DFT results

According to r2SCAN, Hf3Mo (Immm) has an E_hull of 47 meV/atom, an atomization energy per atom of 6.19 eV/atom, a Fermi-level density of states of 0.83 per eV per atom, a band value of the electronic specific heat coefficient of 7.84 mJ/(mol K²), a calculated density of 12.86 g/cm³ and a SOC-corrected formation energy of -0.017 eV/atom.
According to r2SCAN, SnGa3Mg3 (No. 176) has an E_hull of 136 meV/atom, an atomization energy per atom of 2.46 eV/atom, a Fermi-level density of states of 0.39 per eV per atom, a band value of the electronic specific heat coefficient of 6.44 mJ/(mol K²), a calculated density of 4.73 g/cm³ and a SOC-corrected formation energy of -0.046 eV/atom.
At the r²SCAN+rVV10 level, Ce3Na5Se8 (No. 166) shows an E_hull of 15 meV/atom, an atomization energy per atom of 4.24 eV/atom, a Fermi-level density of states of 0.92 per eV per atom, a band value of the electronic specific heat coefficient of 34.6 mJ/(mol K²) and a calculated density of 4.63 g/cm³.
According to r2SCAN, LaRh2Al3 (P6/mmm) has an E_hull of 82 meV/atom, an atomization energy per atom of 5.13 eV/atom, a Fermi-level density of states of 0.55 per eV per atom, a band value of the electronic specific heat coefficient of 7.68 mJ/(mol K²) and a calculated density of 6.53 g/cm³.
At the r2SCAN level, CdAg5Ba (No. 119) shows an E_hull of 25 meV/atom, an atomization energy per atom of 2.65 eV/atom, a Fermi-level density of states of 0.49 per eV per atom, a band value of the electronic specific heat coefficient of 8.05 mJ/(mol K²) and a calculated density of 8.57 g/cm³.
According to r2SCAN, AuTa14S2 (No. 148) has an E_hull of 3 meV/atom, an atomization energy per atom of 7.39 eV/atom, a Fermi-level density of states of 0.68 per eV per atom, a band value of the electronic specific heat coefficient of 27.2 mJ/(mol K²), a calculated density of 15.81 g/cm³ and a SOC-corrected formation energy of -0.307 eV/atom.
At the r2SCAN level, CrAg2O2 (No. 164) shows an E_hull of 8 meV/atom, an atomization energy per atom of 4.31 eV/atom, a Fermi-level density of states of 0.34 per eV per atom, a band value of the electronic specific heat coefficient of 4.05 mJ/(mol K²) and a calculated density of 7.64 g/cm³.
At the r2SCAN level, PtNiLa2C (No. 123) shows an E_hull of 77 meV/atom, an atomization energy per atom of 5.78 eV/atom, a Fermi-level density of states of 0.47 per eV per atom, a band value of the electronic specific heat coefficient of 5.55 mJ/(mol K²), a calculated density of 8.85 g/cm³ and a SOC-corrected formation energy of -0.602 eV/atom.
According to r2SCAN, Chevrel phase Mo6CeS8 has an E_hull of 0.0 meV/atom, an atomization energy per atom of 5.19 eV/atom, a Fermi-level density of states of 0.41 per eV per atom, a band value of the electronic specific heat coefficient of 14.5 mJ/(mol K²) and a calculated density of 5.79 g/cm³.
According to r2SCAN, UCe2N4 (No. 55) has an E_hull of 0.0 meV/atom, an atomization energy per atom of 6.37 eV/atom, a Fermi-level density of states of 0.83 per eV per atom, a band value of the electronic specific heat coefficient of 13.72 mJ/(mol K²), a calculated density of 8.83 g/cm³ and a SOC-corrected formation energy of -1.743 eV/atom.
At the r2SCAN level, Ni4ZnSi (C2/m) shows an E_hull of 92 meV/atom, an atomization energy per atom of 4.41 eV/atom, a Fermi-level density of states of 0.53 per eV per atom, a band value of the electronic specific heat coefficient of 7.44 mJ/(mol K²) and a calculated density of 8.32 g/cm³.
According to r2SCAN, ZnRh9Nb2 (No. 123) has an E_hull of 19 meV/atom, an atomization energy per atom of 5.72 eV/atom, a Fermi-level density of states of 0.69 per eV per atom, a band value of the electronic specific heat coefficient of 19.6 mJ/(mol K²) and a calculated density of 11.46 g/cm³.
According to r2SCAN, Sr5Ru2N6 (C2/c) has an E_hull of 58 meV/atom, an atomization energy per atom of 4.48 eV/atom, a Fermi-level density of states of 0.43 per eV per atom, a band value of the electronic specific heat coefficient of 13.3 mJ/(mol K²) and a calculated density of 5.24 g/cm³.
At the r²SCAN+U+rVV10 level, Cs3NaMn2Cl9 (P-3m1) shows an E_hull of 0.0 meV/atom, a Fermi-level density of states of 0.15 per eV per atom, a band value of the electronic specific heat coefficient of 5.4 mJ/(mol K²) and a calculated density of 3.54 g/cm³.
According to r2SCAN, ZnPt7Ge2 (No. 139) has an E_hull of 7 meV/atom, an atomization energy per atom of 5.30 eV/atom, a Fermi-level density of states of 0.47 per eV per atom, a band value of the electronic specific heat coefficient of 11.1 mJ/(mol K²), a calculated density of 16.49 g/cm³ and a SOC-corrected formation energy of -0.358 eV/atom.
According to r2SCAN, Ce3PS2 (No. 71) has an E_hull of 0.0 meV/atom, an atomization energy per atom of 5.73 eV/atom, a Fermi-level density of states of 0.60 per eV per atom, a band value of the electronic specific heat coefficient of 8.58 mJ/(mol K²) and a calculated density of 5.68 g/cm³.